DFT results

cubic CoFe7 (space group No. 229)
functional: r²SCAN
electric field gradient V_zz at Co: 0.00 ×10²¹ V/m²

tetragonal Cu8CaAs4 (space group No. 87)
functional: r²SCAN
electric field gradient V_zz at Ca: -0.76 ×10²¹ V/m²
asymmetry parameter of the electric field gradient at Ca: 0.00
modulus of the calcium nuclear quadrupole coupling e²Qq/h: 0.746 MHz
highest Ca NQR frequency: 0.160 MHz
electric field gradient V_zz at As: -3.87 ×10²¹ V/m²
asymmetry parameter of the electric field gradient at As: 0.12

Sr2Rh5As4 (space group Fmmm)
functional: r²SCAN
electric field gradient V_zz at Sr: 2.88 ×10²¹ V/m²
asymmetry parameter of the electric field gradient at Sr: 0.77
modulus of the strontium nuclear quadrupole coupling e²Qq/h: 21.3 MHz
highest Sr NQR frequency: 3.37 MHz
electric field gradient V_zz at As: -10.3 ×10²¹ V/m²
asymmetry parameter of the electric field gradient at As: 0.41

monoclinic NpCu2Ra2S5 (space group No. 12)
functional: r²SCAN
electric field gradient V_zz at Ra: -16.0 ×10²¹ V/m²
asymmetry parameter of the electric field gradient at Ra: 0.07
electric field gradient V_zz at Cu: 1.87 ×10²¹ V/m²
asymmetry parameter of the electric field gradient at Cu: 0.09
modulus of the copper nuclear quadrupole coupling e²Qq/h: 9.97 MHz
highest Cu NQR frequency: 4.99 MHz

monoclinic Am2RbSbS8 (space group No. 8)
functional: r2SCAN+rVV10
electric field gradient V_zz at Rb: 2.59 ×10²¹ V/m²
asymmetry parameter of the electric field gradient at Rb: 0.60
modulus of the rubidium nuclear quadrupole coupling e²Qq/h: 8.35 MHz
highest Rb NQR frequency: 4.42 MHz
electric field gradient V_zz at Sb: -17.9 ×10²¹ V/m²
asymmetry parameter of the electric field gradient at Sb: 0.69

Mg4GeSi (space group P4/mmm)
functional: r²SCAN
electric field gradient V_zz at Mg: 0.056 ×10²¹ V/m²
asymmetry parameter of the electric field gradient at Mg: 1
modulus of the magnesium nuclear quadrupole coupling e²Qq/h: 0.267 MHz
highest Mg NQR frequency: 0.071 MHz
electric field gradient V_zz at Ge: 0.23 ×10²¹ V/m²
asymmetry parameter of the electric field gradient at Ge: 0.00

tetragonal RuCoCaB2 (space group No. 119)
functional: r²SCAN
electric field gradient V_zz at B: 1.61 ×10²¹ V/m²
asymmetry parameter of the electric field gradient at B: 0.33
modulus of the boron nuclear quadrupole coupling e²Qq/h: 1.58 MHz
highest B NQR frequency: 0.806 MHz

tetragonal CuZr2 (space group No. 140)
functional: r²SCAN
electric field gradient V_zz at Zr: -8.22 ×10²¹ V/m²
asymmetry parameter of the electric field gradient at Zr: 0.47
modulus of the zirconium nuclear quadrupole coupling e²Qq/h: 35.0 MHz
highest Zr NQR frequency: 10.1 MHz
electric field gradient V_zz at Cu: 1.48 ×10²¹ V/m²
asymmetry parameter of the electric field gradient at Cu: 0.00

Ca3Cd3PdO8 (space group R-3m)
functional: r²SCAN
electric field gradient V_zz at Ca: 2.90 ×10²¹ V/m²
asymmetry parameter of the electric field gradient at Ca: 0.38
modulus of the calcium nuclear quadrupole coupling e²Qq/h: 2.86 MHz
highest Ca NQR frequency: 0.605 MHz
electric field gradient V_zz at Cd: 6.98 ×10²¹ V/m²
asymmetry parameter of the electric field gradient at Cd: 0.60

hexagonal GaMg5 (space group No. 187)
functional: r²SCAN
electric field gradient V_zz at Ga: -7.21 ×10²¹ V/m²
asymmetry parameter of the electric field gradient at Ga: 0.00
modulus of the gallium nuclear quadrupole coupling e²Qq/h: 29.8 MHz
highest Ga NQR frequency: 14.9 MHz

monoclinic Co6FeGe3 (space group No. 11)
functional: r²SCAN
electric field gradient V_zz at Fe: 3.01 ×10²¹ V/m²
asymmetry parameter of the electric field gradient at Fe: 0.11

rhombohedral AuPt2PdMg4 (space group No. 166)
functional: r²SCAN
electric field gradient V_zz at Pd: -0.24 ×10²¹ V/m²
asymmetry parameter of the electric field gradient at Pd: 0.00
modulus of the palladium nuclear quadrupole coupling e²Qq/h: 3.90 MHz
highest Pd NQR frequency: 1.17 MHz

orthorhombic ZnNi4B (space group No. 71)
functional: r²SCAN
electric field gradient V_zz at Zn: -2.09 ×10²¹ V/m²
asymmetry parameter of the electric field gradient at Zn: 0.02
modulus of the zinc nuclear quadrupole coupling e²Qq/h: 6.17 MHz
highest Zn NQR frequency: 1.85 MHz
electric field gradient V_zz at B: 0.44 ×10²¹ V/m²
asymmetry parameter of the electric field gradient at B: 0.26

tetragonal K2SbF6 (space group No. 136)
functional: r²SCAN
electric field gradient V_zz at K: 1.10 ×10²¹ V/m²
asymmetry parameter of the electric field gradient at K: 0.68
modulus of the potassium nuclear quadrupole coupling e²Qq/h: 1.60 MHz
highest K NQR frequency: 0.860 MHz
electric field gradient V_zz at Sb: 2.73 ×10²¹ V/m²
asymmetry parameter of the electric field gradient at Sb: 0.57

SrIn3Sn (space group Cmcm)
functional: r²SCAN
electric field gradient V_zz at Sr: -0.70 ×10²¹ V/m²
asymmetry parameter of the electric field gradient at Sr: 0.34
modulus of the strontium nuclear quadrupole coupling e²Qq/h: 5.14 MHz
highest Sr NQR frequency: 0.849 MHz
electric field gradient V_zz at Sn: 4.33 ×10²¹ V/m²
asymmetry parameter of the electric field gradient at Sn: 0.36

tetragonal FeNb4Ge (space group No. 124)
functional: r²SCAN
electric field gradient V_zz at Nb: 4.15 ×10²¹ V/m²
asymmetry parameter of the electric field gradient at Nb: 0.50
modulus of the niobium nuclear quadrupole coupling e²Qq/h: 32.1 MHz
highest Nb NQR frequency: 5.24 MHz
electric field gradient V_zz at Fe: 2.12 ×10²¹ V/m²
asymmetry parameter of the electric field gradient at Fe: 0.20